Computed values

formula & space group & system & method & remark & surface energy σ [J/m^2] \\
\hline
orthorhombic Mg$_{2}$VN$_{3}$ & #36 & (100)-oriented surface & r²SCAN+rVV10 & - & 1.53 \\
monoclinic Ba$_{3}$SnP$_{3}$ & #14 & (100)-oriented surface, top layer a half layer of Ba, then P & r²SCAN+rVV10 & - & 0.69 \\
MgAuAg3 & Cmcm & (010) surface, 10.4 Å film & MS-PBEl & doubtful: it includes the strain energy of another functional's geometry & 0.94 \\
orthorhombic KNaSe$_{3}$ & #36 & (112)-oriented surface & r²SCAN & - & 0.25 \\
tetragonal V$_{7}$Sn & #139 & (101)-oriented surface, top layer a half layer of Sn, then V & r²SCAN & - & 2.30 \\
tetragonal Cu$_{2}$AsO$_{4}$ & #141 & (001)-oriented surface & r²SCAN & - & 0.42 \\
Bi2SF4 & R-3m & (10-11) surface & r²SCAN+rVV10 & perhaps lowered by a distortion & 0.55 \\
hexagonal ZrTa$_{2}$NbN$_{4}$ & #187 & (11-20)-oriented surface, 7.5 Å film & HISS & doubtful: it includes the strain energy of another functional's geometry & 2.80 \\
trigonal Sc$_{3}$HfOs$_{8}$ & #156 & (20-21)-oriented surface & r²SCAN & - & 2.82 \\
Au2MnAl & Fm-3m & (111) surface & r²SCAN & perhaps lowered by a distortion & 1.17 \\
rhombohedral W$_{6}$Ag & #148 & (10-11)-oriented surface, 7.8 Å film & r²SCAN+rVV10 & - & 3.66 \\
SnBrF & Pnma & (010) surface & r²SCAN & - & 0.14 \\
rhombohedral CaTiO$_{3}$ & #148 & (01-12)-oriented surface & r²SCAN & - & 0.95 \\
rhombohedral Ca$_{4}$N$_{2}$HBr & #166 & (01-15)-oriented surface & r²SCAN & - & 0.69 \\
orthorhombic Ga$_{2}$SiSe & #33 & (100)-oriented surface & r²SCAN & - & 0.65 \\
tetragonal VHfTaO$_{6}$ & #102 & (100)-oriented surface, 4.7 Å film & GGA-PBEsol & - & 1.22 \\